Computed values

r2SCAN gives NiPd14Pt in Amm2, #38 an electronic density of states N(E_F) with SO coupling of 1.24 per eV per atom.

r2SCAN gives Ba2AgAu6Ga in R-3m, #166 an electronic density of states N(E_F) with SO coupling of 0.41 per eV per atom.

r2SCAN gives Li3SmBi2 in P-3m1, #164 an electronic density of states N(E_F) with SO coupling of 0.08 per eV per atom.

r2SCAN gives Hf2Pt3Cu in P4mm, #99 an electronic density of states N(E_F) with SO coupling of 0.29 per eV per atom and a cohesive energy including spin-orbit coupling of 6.21 eV per atom.

r2SCAN gives TiTa2O6 in P4_2/mnm, #136 an electronic density of states N(E_F) with SO coupling of 0.07 per eV per atom and a cohesive energy including spin-orbit coupling of 7.12 eV per atom.

r2SCAN gives Sr2Pd5Sb3 in Ibam an electronic density of states N(E_F) with SO coupling of 0.58 per eV per atom.

r2SCAN predicts that CuCrHfS4 in P2_1/m, #11 has an electronic density of states N(E_F) with SO coupling of 0.24 per eV per atom and a cohesive energy including spin-orbit coupling of 4.75 eV per atom.

r2SCAN predicts that ordered CaAuIn0.5Al1.5 in Cm, #8 has an electronic density of states N(E_F) with SO coupling of 0.30 per eV per atom.